| Crystal | Space group | Functional | Result |
|---|---|---|---|
| Ni5Pt7 | Pmmm | r2SCAN | maximum ρλ over the transport axes 12.2 ×10⁻¹⁶ Ω m²; spin polarisation of the current 26 % |
| La3Pt4Zn2 | C2/m | r2SCAN | maximum ρλ over the transport axes 28.2 ×10⁻¹⁶ Ω m² |
| tetragonal ScRh$_4$B$_4$ | P4$_2$/nmc, tetragonal | r2SCAN | maximum ρλ over the transport axes 15.6 ×10⁻¹⁶ Ω m² |
| hexagonal RuIr | P$\bar{6}$m2, hexagonal | r2SCAN | maximum ρλ over the transport axes 5.04 ×10⁻¹⁶ Ω m² |